First-principles data

- Sc₂Zn₇ (Cmcm): r2SCAN unit cell volume (36 atoms) 563.8 Å³, volume per atom 15.66 Å³
- Ga₅ZnZr₂ (Cmmm): r2SCAN unit cell volume 274.9 Å³, number of formula units Z 2
- CoF₄Mg (Cmmm): PET-OMat-S (machine-learned potential) volume of the unit cell 140.9 Å³, number of formula units Z 2, volume per atom 11.74 Å³
- hexagonal close-packed Al: PET-OMAD-S (machine-learned potential) volume of the conventional unit cell 32.57 Å³, number of atoms in the cell 2
- CuO₈P₂Zn₂ (P1̄): SevenNet-0 (machine-learned potential) volume of the conventional unit cell (Z = 1) 151.7 Å³
- NiPd₂Te₂ (Ibam): r2SCAN volume of the conventional unit cell 373.4 Å³, number of atoms in the cell 20
- Ac₂N₃O₄Y (Cmmm): r2SCANh cell volume V (Z = 2) 334.0 Å³
- wurtzite GaAs (P63mc): r2SCAN conventional cell volume 91.58 Å³, number of formula units Z 2
- hexagonal Cu₅Gd: SevenNet-0 (machine-learned potential) unit cell volume (Z = 1) 90.77 Å³
- Ag₂In₂Se₃Te (C2): HSE06 cell volume 475.0 Å³, number of atoms in the cell 16
- Ag₂Au₆InSb (C2): HSE06 conventional cell volume 373.5 Å³, number of atoms in the cell 20, volume per atom 18.67 Å³
- CrMoN₂ (Pmm2): LDA (remark: doubtful) volume of the unit cell 35.12 Å³, number of atoms in the cell 4